Simulation summary

Pu$_{2}$P$_{3}$N$_{7}$ (space group No. 18); r2SCAN meta-GGA; unit-cell volume 288.0 Å³; number of formula units Z 2
BaAu$_{2}$ (space group No. 62); DFT (PBE); unit-cell volume (12 atoms) 362.6 Å³
Ta2WMo (space group P4/mmm); OFR2; unit-cell volume 66.04 Å³; number of formula units Z 1; volume per atom 16.51 Å³
Ag (space group Fm-3m); GFN1-xTB (tight binding); unit-cell volume 75.71 Å³; number of atoms in the cell 4
Re$_{4}$S$_{2}$Te$_{3}$Se$_{3}$ (space group No. 6); DFT-LDA; unit-cell volume (12 atoms) 245.5 Å³; volume per atom 20.46 Å³
Rb$_{2}$PtF$_{6}$ (space group No. 164); r2SCAN meta-GGA; unit-cell volume (9 atoms) 146.2 Å³; volume per atom 16.25 Å³
CaMn$_{4}$Al$_{8}$ (space group No. 139); r2SCAN meta-GGA; unit-cell volume (26 atoms) 415.0 Å³
NiTi$_{2}$V$_{2}$N$_{3}$ (space group No. 194); r2SCAN meta-GGA; unit-cell volume 162.7 Å³; number of atoms in the cell 16
LaRhCu$_{2}$ (space group No. 59); r2SCAN meta-GGA; unit-cell volume (Z = 2) 142.5 Å³
KLuS$_{2}$ (space group No. 166); WC; unit-cell volume (hexagonal axes) 289.1 Å³; number of atoms in the cell 12
Sc$_{2}$Sn$_{3}$N$_{4}$ (space group No. 156); r²SCAN+rVV10; unit-cell volume 1080 Å³; number of formula units Z 8
ZrGeO4 (space group I-4m2); DFT-LDA; unit-cell volume (12 atoms) 144.9 Å³; volume per atom 12.07 Å³
Li$_{2}$PtH$_{4}$ (space group No. 139); r2SCAN meta-GGA; unit-cell volume 132.9 Å³; number of formula units Z 2; volume per atom 9.490 Å³
MoO3 (space group Ima2); r²SCAN+rVV10; unit-cell volume 214.4 Å³; number of formula units Z 4
YIn$_{11}$N$_{12}$ (space group No. 156); r²SCAN+rVV10; unit-cell volume (Z = 1) 371.0 Å³; volume per atom 15.46 Å³
2H-Ge; DFT (PBE); unit-cell volume 95.36 Å³; number of atoms in the cell 4